Calculations on Cu2GeHgS3Se in Cm, no. 8 with r2SCAN meta-GGA yield a Δa/a (%) per 1% ΔV/V of 0.30, a percentage b-axis strain at 1% volumetric strain of 0.33 and a linear strain along c (%) per 1% increase in volume of 0.34. Calculations on monoclinic LuNiO3 with r2SCAN+U yield a Δa/a (%) per 1% ΔV/V of 0.38, a percentage b-axis strain at 1% volumetric strain of 0.27 and a linear strain along c (%) per 1% increase in volume of 0.37. With r2SCAN meta-GGA, we obtain for Ag2MgF8 in P21/c a Δa/a (%) per 1% ΔV/V of 0.24, a percentage b-axis strain at 1% volumetric strain of 0.54 and a linear strain along c (%) per 1% increase in volume of 0.24. Calculations on M-NbNdO4 with r2SCAN meta-GGA yield a Δa/a (%) per 1% ΔV/V of 0.59, a percentage b-axis strain at 1% volumetric strain of 0.46 and a linear strain along c (%) per 1% increase in volume of 0.47. With r2SCAN meta-GGA, we obtain for HfO4Zn2 in C2/m, no. 12 a Δa/a (%) per 1% ΔV/V of 0.76, a percentage b-axis strain at 1% volumetric strain of 0.17 and a linear strain along c (%) per 1% increase in volume of -0.10. Calculations on α-MnO4S with r2SCAN+U yield a Δa/a (%) per 1% ΔV/V of 0.07, a percentage b-axis strain at 1% volumetric strain of 0.43 and a linear strain along c (%) per 1% increase in volume of 0.49. Calculations on AlCu in Pnma, no. 62 with r2SCAN meta-GGA yield a Δa/a (%) per 1% ΔV/V of 0.74, a percentage b-axis strain at 1% volumetric strain of 0.08 and a linear strain along c (%) per 1% increase in volume of 0.18. Calculations on La2Bi2Ti3O12 in Fmm2 with r2SCAN meta-GGA yield a Δa/a (%) per 1% ΔV/V of 0.22, a percentage b-axis strain at 1% volumetric strain of 0.50 and a linear strain along c (%) per 1% increase in volume of 0.27. Calculations on hcp Ni in P63/mmc, no. 194 with r2SCAN meta-GGA yield a Δa/a (%) per 1% ΔV/V of 0.31 and a linear strain along c (%) per 1% increase in volume of 0.38. With r2SCAN meta-GGA, we obtain for Ti2Rh in I4/mmm a Δa/a (%) per 1% ΔV/V of 0.29 and a linear strain along c (%) per 1% increase in volume of 0.41. With r2SCAN meta-GGA, we obtain for MgRu2O6 in P42/mnm a Δa/a (%) per 1% ΔV/V of 0.39 and a linear strain along c (%) per 1% increase in volume of 0.22. With r2SCAN meta-GGA, we obtain for BaIr2O6 in P-31m, no. 162 a Δa/a (%) per 1% ΔV/V of 0.12 and a linear strain along c (%) per 1% increase in volume of 0.75.